Computed values

WFeRuIr [Pmmm] was studied in r2SCAN, where its electron occupation of the 5d subshell per tungsten atom equals 4.8, its band center ε_5d − E$_F$ of occupied W states equals -3.75 eV, its electron occupation of the 3d subshell per iron atom equals 6.6, its band center ε_3d − E$_F$ of occupied Fe states equals -3.00 eV, its electron occupation of the 4d subshell per ruthenium atom equals 7.3 and its band center ε_4d − E$_F$ of occupied Ru states equals -3.17 eV. Within r2SCAN, Al$_3$CoSi$_2$Y$_3$ [P$\bar{6}$2m, #189] is found to have an electron occupation of the 4d subshell per yttrium atom of 2.2, a band center ε_4d − E$_F$ of occupied Y states of -2.61 eV, an electron occupation of the 3d subshell per cobalt atom of 8.0, a band center ε_3d − E$_F$ of occupied Co states of -1.64 eV, an electron occupation of the 3p subshell per aluminum atom of 2.2 and a band center ε_3p − E$_F$ of occupied Al states of -3.42 eV. Within r2SCAN, PtRuScY [F$\bar{4}$3m, #216] is found to have an electron occupation of the 5d subshell per platinum atom of 8.9 and a band center ε_5d − E$_F$ of occupied Pt states of -3.95 eV. Cr$_2$O$_8$RbSc [P$\bar{3}$m1, #164] was studied in r2SCAN, where its electron occupation of the 2p subshell per oxygen atom equals 4.7 and its centroid of the occupied O 2p PDOS (E$_{VBM}$ = 0) equals -2.09 eV. Within r2SCAN, BaGa$_2$PdPt [P4/nmm, #129] is found to have an electron occupation of the 4s subshell per gallium atom of 1.4, a band center ε_4s − E$_F$ of occupied Ga states of -6.30 eV, an electron occupation of the 4p subshell per gallium atom of 2.2 and a band center ε_4p − E$_F$ of occupied Ga states of -2.96 eV. Ag$_2$CaS$_4$Ti [I$\bar{4}$2m, #121] was studied in r2SCAN, where its electron occupation of the 4d subshell per silver atom equals 9.8, its centroid of the occupied Ag 4d PDOS (E$_{VBM}$ = 0) equals -3.06 eV, its electron occupation of the 3d subshell per titanium atom equals 2.6, its centroid of the occupied Ti 3d PDOS (E$_{VBM}$ = 0) equals -2.39 eV, its electron occupation of the 3p subshell per sulfur atom equals 5.0 and its centroid of the occupied S 3p PDOS (E$_{VBM}$ = 0) equals -2.57 eV. O$_2$TeV [C2/m, #12] was studied in r2SCAN+U+rVV10, where its electron occupation of the 3d subshell per vanadium atom equals 2.9, its band center ε_3d − E$_F$ of occupied V states equals -4.07 eV, its electron occupation of the 2p subshell per oxygen atom equals 4.9, its band center ε_2p − E$_F$ of occupied O states equals -4.48 eV, its electron occupation of the 5s subshell per tellurium atom equals 1.9 and its band center ε_5s − E$_F$ of occupied Te states equals -11.12 eV. Within r2SCAN, RbK3Ru2O8 [P-3m1] is found to have an electron occupation of the 2p subshell per oxygen atom of 4.8 and a centroid of the occupied O 2p PDOS (E$_{VBM}$ = 0) of -3.73 eV.